{"formula": "LaNiO2(O2)", "sg": "P-1", "xc": "r2SCAN+U", "rms displacement at 298 K (La, a) [Å]": 0.073, "rms displacement at 298 K (La, b) [Å]": 0.082, "rms displacement at 298 K (La, c) [Å]": 0.082, "rms displacement at 298 K (Ni, a) [Å]": 0.088, "rms displacement at 298 K (Ni, b) [Å]": 0.089, "rms displacement at 298 K (Ni, c) [Å]": 0.071}
{"formula": "trigonal BaRhSbO₆", "sg": "P312, #149", "xc": "DFT-HSE06", "theoretical least direct gap [eV]": 1.73}
{"formula": "monoclinic BiP₅", "sg": "P2₁/m, #11", "xc": "DFT-r2SCAN", "permittivity at 633 nm (ε1)": 19, "permittivity at 633 nm (ε2)": 21}
{"formula": "rhombohedral Ni₂Bi₃", "sg": "R3̄c, #167", "xc": "DFT-r2SCAN", "states at the Fermi level per eV per atom of its element (Ni 3d)": 0.55, "states at the Fermi level per eV per atom of its element (Bi 6s)": 0.056, "states at the Fermi level per eV per atom of its element (Bi 6p)": 0.44}
{"formula": "PbZn2O3", "sg": "Immm", "case": "at 10 GPa", "xc": "DFT-r2SCAN", "electron effective mass [m_e]": 0.88}
{"formula": "hexagonal Ba₂Ag₂AsSb", "sg": "P6̄m2, #187", "xc": "B3LYP", "theoretical smallest direct gap [eV]": 0.573}
{"formula": "orthorhombic bismuth selenide", "sg": "Pnma, #62", "case": "Zr on the Bi site (Zr_Bi), site 4c at 0.01 0.25 0.17", "xc": "r2SCAN+rVV10 with HSE06 band edges", "transition level above valence band (+1/0) [eV]": 1.53, "transition level below conduction band (+1/0) [eV]": 0.00}
{"formula": "tetragonal TlAgCaF₆", "sg": "P4₂nm, #102", "xc": "r2SCAN shifted to the HSE06 gap", "onset of direct absorption at 1 per μm [eV]": 3.00, "theoretical onset above band gap [eV]": 0.35, "onset of direct absorption at 10 per μm [eV]": 3.70, "direct absorption at 589 nm [per μm]": 0.00, "efficiency of an ideal solar cell 0.5 μm thick by direct absorption [%]": 4.3}
{"formula": "Li4NI", "sg": "Pbcm", "xc": "DFT-r2SCAN", "electron density of states mass [m_e]": 0.35, "effective density of conduction states at 300 K [per cm³]": 5.3e+18, "distance to the next conduction band [eV]": 0.63, "hole mass [m_e]": 3.8, "hole density of states mass [m_e]": 5.9, "effective density of valence states at 300 K [per cm³]": 3.6e+20}
{"formula": "PdS2", "sg": "P21/c", "case": "temperature: 600, bands: hse06, carriers: electrons, doping: 19", "xc": "perturbation theory (r2SCAN)", "electronic permittivity, as AMSET was given it": 11.6}
{"formula": "InVO2", "sg": "R-3m", "case": "+4.5% shear strain between [0001] and [1-100]", "xc": "PBEsol+DMFT", "largest lasting moment of a d shell in the paramagnet [μB]": 1.901, "largest instantaneous moment of a d shell [μB]": 2.136}
{"formula": "tetragonal CuAuSb", "sg": "P4/nmm, #129", "xc": "DFT-r2SCAN", "permittivity at 633 nm (ε1)": -15, "permittivity at 633 nm (ε2)": 29}
{"formula": "monoclinic Ba₂CaAs₂", "sg": "P2₁/c, #14", "xc": "r2SCAN+rVV10", "volume [Å³/atom]": 35}
{"formula": "monoclinic Hg₃TeSe₂", "sg": "Cc, #9", "xc": "r2SCAN+rVV10", "formation energy [eV/atom]": -0.2}
{"formula": "wurtzite-stannite copper cadmium tin sulfide", "case": "Al on the Sn site (Al_Sn)", "xc": "r2SCAN with HSE06 band edges", "transition level above valence band (0/-1) [eV]": 0.07, "transition level below conduction band (0/-1) [eV]": 1.06}
{"formula": "HfNiC", "sg": "P-62m", "xc": "DFT-r2SCAN", "formation energy [eV/atom]": -0.4}